Simulation summary

Task: estimate the DFT-r2SCAN result for trigonal La$_2$Pd$_6$Au (P-3m1, no. 164).
Answer: energy above the ground-state hull 62 meV atom⁻¹, cohesive energy (E$_{coh}$) 4.70 eV per atom, electronic DOS g(E$_F$) 0.24 per eV per atom, bare linear specific-heat coefficient γ$_b$ 5.13 mJ/(mol K²), mass density 10.46 g/cm³ and formation energy per atom including spin-orbit coupling -0.713 eV per atom

Task: estimate the DFT-r2SCAN result for Mg3AgZn (Cmcm).
Answer: energy above the ground-state hull 44 meV atom⁻¹, cohesive energy (E$_{coh}$) 2.00 eV per atom, electronic DOS g(E$_F$) 0.30 per eV per atom, bare linear specific-heat coefficient γ$_b$ 3.55 mJ/(mol K²) and mass density 4.38 g/cm³

Task: estimate the DFT-r2SCAN result for hexagonal ZrTiCSb (P-6m2, no. 187).
Answer: energy above the ground-state hull 85 meV atom⁻¹, cohesive energy (E$_{coh}$) 5.95 eV per atom, electronic DOS g(E$_F$) 0.57 per eV per atom, bare linear specific-heat coefficient γ$_b$ 5.36 mJ/(mol K²), mass density 6.88 g/cm³ and formation energy per atom including spin-orbit coupling -0.812 eV per atom

Task: estimate the DFT-r2SCAN result for orthorhombic Co$_5$Ni$_6$Rh (Cmmm, no. 65).
Answer: energy above the ground-state hull 12 meV atom⁻¹, cohesive energy (E$_{coh}$) 4.76 eV per atom, electronic DOS g(E$_F$) 0.68 per eV per atom, bare linear specific-heat coefficient γ$_b$ 19.3 mJ/(mol K²) and mass density 9.46 g/cm³

Q: What does DFT-r2SCAN give for trigonal Ba$_3$MgPt$_2$O$_9$ (P-3m1, no. 164)?
A: The energy above the ground-state hull is 51 meV atom⁻¹, the cohesive energy (E$_{coh}$) is 4.92 eV per atom, the electronic DOS g(E$_F$) is 0.45 per eV per atom, the bare linear specific-heat coefficient γ$_b$ is 15.8 mJ/(mol K²), the mass density is 8.09 g/cm³ and the formation energy per atom including spin-orbit coupling is -1.965 eV per atom.

Task: estimate the DFT-r2SCAN result for HfPd2Pt (I4/mmm).
Answer: energy above the ground-state hull 77 meV atom⁻¹, cohesive energy (E$_{coh}$) 5.97 eV per atom, electronic DOS g(E$_F$) 0.33 per eV per atom, bare linear specific-heat coefficient γ$_b$ 3.16 mJ/(mol K²), mass density 15.21 g/cm³ and formation energy per atom including spin-orbit coupling -0.892 eV per atom

Q: What does DFT-r2SCAN give for Mn5Sn (Cmmm)?
A: The energy above the ground-state hull is 0.0 meV atom⁻¹, the cohesive energy (E$_{coh}$) is 3.28 eV per atom, the electronic DOS g(E$_F$) is 0.48 per eV per atom, the bare linear specific-heat coefficient γ$_b$ is 6.78 mJ/(mol K²), the mass density is 6.75 g/cm³ and the formation energy per atom including spin-orbit coupling is -0.044 eV per atom.

Q: What does DFT-r2SCAN give for Co3Pt12Cu (P4/mmm)?
A: The energy above the ground-state hull is 0.0 meV atom⁻¹, the cohesive energy (E$_{coh}$) is 5.53 eV per atom, the electronic DOS g(E$_F$) is 0.85 per eV per atom, the bare linear specific-heat coefficient γ$_b$ is 32.0 mJ/(mol K²), the mass density is 18.51 g/cm³ and the formation energy per atom including spin-orbit coupling is -0.121 eV per atom.

Task: estimate the DFT-r2SCAN result for trigonal ordered Hf$_{0.5}$Ti$_{1.5}$N (P-3m1, no. 164).
Answer: energy above the ground-state hull 40 meV atom⁻¹, cohesive energy (E$_{coh}$) 6.39 eV per atom, electronic DOS g(E$_F$) 0.89 per eV per atom, bare linear specific-heat coefficient γ$_b$ 6.33 mJ/(mol K²), mass density 7.35 g/cm³ and formation energy per atom including spin-orbit coupling -1.396 eV per atom

Task: estimate the DFT-r2SCAN result for orthorhombic BaAu$_5$In$_2$ (Immm, no. 71).
Answer: energy above the ground-state hull 52 meV atom⁻¹, cohesive energy (E$_{coh}$) 3.43 eV per atom, electronic DOS g(E$_F$) 0.35 per eV per atom, bare linear specific-heat coefficient γ$_b$ 6.48 mJ/(mol K²), mass density 11.92 g/cm³ and formation energy per atom including spin-orbit coupling -0.433 eV per atom

Task: estimate the DFT-r2SCAN result for tetragonal Y$_2$Zn$_7$Al (P-4m2, no. 115).
Answer: energy above the ground-state hull 5 meV atom⁻¹, cohesive energy (E$_{coh}$) 2.60 eV per atom, electronic DOS g(E$_F$) 0.43 per eV per atom, bare linear specific-heat coefficient γ$_b$ 10.0 mJ/(mol K²) and mass density 6.19 g/cm³

Task: estimate the r²SCAN+U+rVV10 result for monoclinic Ag$_3$MnBr$_6$Cl$_2$ (C2/m, no. 12).
Answer: energy above the ground-state hull 79 meV atom⁻¹, electronic DOS g(E$_F$) 0.59 per eV per atom, bare linear specific-heat coefficient γ$_b$ 16.8 mJ/(mol K²) and mass density 5.02 g/cm³

Q: What does DFT-r2SCAN give for cubic Y$_{12}$Pd$_6$Al (Im-3, no. 204)?
A: The energy above the ground-state hull is 25 meV atom⁻¹, the cohesive energy (E$_{coh}$) is 4.71 eV per atom, the electronic DOS g(E$_F$) is 0.78 per eV per atom, the bare linear specific-heat coefficient γ$_b$ is 34.8 mJ/(mol K²) and the mass density is 5.85 g/cm³.

Task: estimate the r²SCAN+rVV10 result for monoclinic K$_2$TlNpSe$_4$ (P2/m, no. 10).
Answer: energy above the ground-state hull 58 meV atom⁻¹, cohesive energy (E$_{coh}$) 3.76 eV per atom, electronic DOS g(E$_F$) 0.23 per eV per atom, bare linear specific-heat coefficient γ$_b$ 4.24 mJ/(mol K²), mass density 5.84 g/cm³ and formation energy per atom including spin-orbit coupling -1.243 eV per atom

Q: What does DFT-r2SCAN give for MgAg6Ge (P4/mmm)?
A: The energy above the ground-state hull is 83 meV atom⁻¹, the cohesive energy (E$_{coh}$) is 2.83 eV per atom, the electronic DOS g(E$_F$) is 0.32 per eV per atom, the bare linear specific-heat coefficient γ$_b$ is 6.00 mJ/(mol K²) and the mass density is 8.87 g/cm³.

Task: estimate the DFT-r2SCAN result for orthorhombic ZrTiMo (Imma, no. 74).
Answer: energy above the ground-state hull 22 meV atom⁻¹, cohesive energy (E$_{coh}$) 5.40 eV per atom, electronic DOS g(E$_F$) 1.14 per eV per atom, bare linear specific-heat coefficient γ$_b$ 8.04 mJ/(mol K²) and mass density 7.04 g/cm³

Q: What does DFT-r2SCAN give for tetragonal Mg$_3$Pd$_4$Sn (I4/mmm, no. 139)?
A: The energy above the ground-state hull is 5 meV atom⁻¹, the cohesive energy (E$_{coh}$) is 3.79 eV per atom, the electronic DOS g(E$_F$) is 0.36 per eV per atom, the bare linear specific-heat coefficient γ$_b$ is 6.72 mJ/(mol K²), the mass density is 7.88 g/cm³ and the formation energy per atom including spin-orbit coupling is -0.690 eV per atom.

Task: estimate the DFT-r2SCAN result for monoclinic Y$_2$Co$_2$GeSiC (Cm, no. 8).
Answer: energy above the ground-state hull 25 meV atom⁻¹, cohesive energy (E$_{coh}$) 5.49 eV per atom, electronic DOS g(E$_F$) 0.49 per eV per atom, bare linear specific-heat coefficient γ$_b$ 8.12 mJ/(mol K²) and mass density 6.19 g/cm³

Task: estimate the r²SCAN+U result for tetragonal ordered Ba$_{0.5}$Sr$_{0.5}$MoO$_3$ (I4/mmm, no. 139).
Answer: energy above the ground-state hull 31 meV atom⁻¹, electronic DOS g(E$_F$) 0.14 per eV per atom, bare linear specific-heat coefficient γ$_b$ 1.60 mJ/(mol K²) and mass density 6.43 g/cm³

Task: estimate the DFT-r2SCAN result for monoclinic Ca$_2$MgAu$_2$In$_3$ (Cm, no. 8).
Answer: energy above the ground-state hull 22 meV atom⁻¹, cohesive energy (E$_{coh}$) 3.13 eV per atom, electronic DOS g(E$_F$) 0.34 per eV per atom, bare linear specific-heat coefficient γ$_b$ 6.40 mJ/(mol K²), mass density 7.43 g/cm³ and formation energy per atom including spin-orbit coupling -0.657 eV per atom

Q: What does r²SCAN+rVV10 give for As3Se4 (C2/m)?
A: The energy above the ground-state hull is 123 meV atom⁻¹, the cohesive energy (E$_{coh}$) is 2.86 eV per atom, the electronic DOS g(E$_F$) is 0.23 per eV per atom, the bare linear specific-heat coefficient γ$_b$ is 3.78 mJ/(mol K²) and the mass density is 5.54 g/cm³.

Task: estimate the DFT-r2SCAN result for Pd5In2 (Pnma).
Answer: energy above the ground-state hull 4 meV atom⁻¹, cohesive energy (E$_{coh}$) 4.14 eV per atom, electronic DOS g(E$_F$) 0.25 per eV per atom, bare linear specific-heat coefficient γ$_b$ 4.06 mJ/(mol K²) and mass density 11.15 g/cm³

Task: estimate the DFT-r2SCAN result for Nb4Ru5Pt (C2/m).
Answer: energy above the ground-state hull 28 meV atom⁻¹, cohesive energy (E$_{coh}$) 6.64 eV per atom, electronic DOS g(E$_F$) 0.58 per eV per atom, bare linear specific-heat coefficient γ$_b$ 13.6 mJ/(mol K²), mass density 11.47 g/cm³ and formation energy per atom including spin-orbit coupling -0.352 eV per atom

Q: What does r²SCAN+U give for W5O11(PO4)2 (P21)?
A: The energy above the ground-state hull is 0.0 meV atom⁻¹, the electronic DOS g(E$_F$) is 0.07 per eV per atom, the bare linear specific-heat coefficient γ$_b$ is 4.2 mJ/(mol K²), the mass density is 5.94 g/cm³ and the DOS at the Fermi level (SOC included) is 0.08 per eV per atom.

Q: What does DFT-r2SCAN give for monoclinic Mg$_2$Ag$_3$Al$_2$ (C2/m, no. 12)?
A: The energy above the ground-state hull is 78 meV atom⁻¹, the cohesive energy (E$_{coh}$) is 2.82 eV per atom, the electronic DOS g(E$_F$) is 0.29 per eV per atom, the bare linear specific-heat coefficient γ$_b$ is 4.69 mJ/(mol K²) and the mass density is 5.80 g/cm³.

Q: What does DFT-r2SCAN give for monoclinic ScZrMnSi$_2$ (C2/m, no. 12)?
A: The energy above the ground-state hull is 20 meV atom⁻¹, the cohesive energy (E$_{coh}$) is 5.25 eV per atom, the electronic DOS g(E$_F$) is 0.38 per eV per atom, the bare linear specific-heat coefficient γ$_b$ is 4.50 mJ/(mol K²) and the mass density is 4.87 g/cm³.

Task: estimate the DFT-r2SCAN result for rhombohedral Sc$_4$PdCu$_2$Zn (R-3m, no. 166).
Answer: energy above the ground-state hull 2 meV atom⁻¹, cohesive energy (E$_{coh}$) 4.15 eV per atom, electronic DOS g(E$_F$) 0.57 per eV per atom, bare linear specific-heat coefficient γ$_b$ 10.72 mJ/(mol K²) and mass density 5.65 g/cm³

Q: What does DFT-r2SCAN give for ZrInSn2 (P4/mmm)?
A: The energy above the ground-state hull is 103 meV atom⁻¹, the cohesive energy (E$_{coh}$) is 3.89 eV per atom, the electronic DOS g(E$_F$) is 0.52 per eV per atom, the bare linear specific-heat coefficient γ$_b$ is 4.96 mJ/(mol K²), the mass density is 7.76 g/cm³ and the formation energy per atom including spin-orbit coupling is -0.234 eV per atom.

Task: estimate the DFT-r2SCAN result for monoclinic Pt$_8$Cu$_2$Sn (C2/m, no. 12).
Answer: energy above the ground-state hull 56 meV atom⁻¹, cohesive energy (E$_{coh}$) 5.32 eV per atom, electronic DOS g(E$_F$) 0.75 per eV per atom, bare linear specific-heat coefficient γ$_b$ 19.5 mJ/(mol K²), mass density 18.1 g/cm³ and formation energy per atom including spin-orbit coupling -0.161 eV per atom

Q: What does r²SCAN+rVV10 give for tetragonal ordered InTe$_{0.5}$Se$_{0.5}$ (P4mm, no. 99)?
A: The energy above the ground-state hull is 95 meV atom⁻¹, the cohesive energy (E$_{coh}$) is 3.08 eV per atom, the electronic DOS g(E$_F$) is 0.38 per eV per atom, the bare linear specific-heat coefficient γ$_b$ is 1.78 mJ/(mol K²), the mass density is 6.58 g/cm³ and the formation energy per atom including spin-orbit coupling is -0.447 eV per atom.

Task: estimate the DFT-r2SCAN result for monoclinic CuZnGa$_2$ (P2$_1$/m, no. 11).
Answer: energy above the ground-state hull 91 meV atom⁻¹, cohesive energy (E$_{coh}$) 2.75 eV per atom, electronic DOS g(E$_F$) 0.24 per eV per atom, bare linear specific-heat coefficient γ$_b$ 2.32 mJ/(mol K²) and mass density 7.28 g/cm³

Task: estimate the DFT-r2SCAN result for tetragonal Li$_2$CaLuF$_8$ (I-4, no. 82).
Answer: energy above the ground-state hull 67 meV atom⁻¹, cohesive energy (E$_{coh}$) 4.91 eV per atom, electronic DOS g(E$_F$) 0.78 per eV per atom, bare linear specific-heat coefficient γ$_b$ 22.0 mJ/(mol K²) and mass density 4.48 g/cm³